DFT results

crystal & space group & case & theory & share of the lattice thermal conductivity that is tunnelling between modes at 600 K by the Boltzmann equation in a learned potential [%] & share of the heat-carrying phonons' scattering that is by four-phonon collisions at 600 K by the Boltzmann equation in a learned potential [%] & free path beyond which half of the heat is carried at 600 K by the Boltzmann equation in a learned potential [nm] & lattice thermal conductivity along a at 600 K by the Boltzmann equation in a learned potential [W/(m K)] & lattice thermal conductivity along b at 600 K by the Boltzmann equation in a learned potential [W/(m K)] & lattice thermal conductivity along c at 600 K by the Boltzmann equation in a learned potential [W/(m K)] \\
\hline
Al2O5Si & Pnma, No. 62 & temperature: 600 & Boltzmann equation in PET-MAD, on a structure that the potential relaxed and DFT didn't & 14.72 & 11.0 & 12.9 & 6.49 & 6.42 & 11.38 \\